DFT results

When the AlTa3N4 (111) surface (Pm-3m) (terminated by a half layer of N, with AlTa3 beneath) is calculated with r2SCAN, the work function is 4.34 eV. When MnAl2HfO6 (R3) is calculated with r2SCAN (remark: not the ground state), the V/N is 9.9 Å³ per atom. When NbMoCo6 (Pmm2) is calculated with r2SCAN, the intraband plasma frequency is 2.63 eV, the RMS Fermi velocity is 2.46 ×10⁵ m/s, the product of electrical resistivity ρ and carrier mean free path λ is 18.9 ×10⁻¹⁶ Ω m², the min. plasma freq. is 1.90 eV, the plasma frequency along the direction where it is highest is 3.41 eV and the resistivity × MFP along the best axis is 11.3 ×10⁻¹⁶ Ω m². We ran r2SCAN on CsRbF3 (Cm) and found that its saturation magnetisation μ_0M_s is 0.10 T. When Ba6AuN (P-31m) is calculated with r2SCAN+rVV10, the calculated band gap with SOC is 0.00 eV. We ran r2SCAN+rVV10 on SrCaPdZn (R3m) and found that its E_exfol is 46.1 meV Å⁻², its exfoliation energy is 189 meV per atom, its interlayer binding energy for an energetically more favourable stacking is 46.4 meV Å⁻², its density of states D(E_F) of the free-standing layer is 0.57 per eV per atom and its ΔV_vac across the monolayer is 0.15 eV. When CuInTeS (Cc) (light: 638, lifetime: 1, gap: HSE06, bands: semilocal) is calculated with a photovoltaic cell's simulation (drift-diffusion, with HSE06's gap and AMSET on r2SCAN's bands), the optical-to-electrical conversion efficiency under 638 nm laser irradiation is 27.6 %, the open-circuit photovoltage under laser excitation at 638 nm is 0.72 V, the short-circuit current per unit incident power under 638 nm laser illumination is 487 mA/W and the J–V curve fill factor at a laser wavelength of 638 nm is 79 %. When CrP3O9 (P21/c) is calculated with r2SCAN+U, the single-axis rms displacement u_rms (Cr, 298 K) is 0.070 Å, the single-axis rms displacement u_rms (P, 298 K) is 0.079 Å and the single-axis rms displacement u_rms (O, 298 K) is 0.108 Å.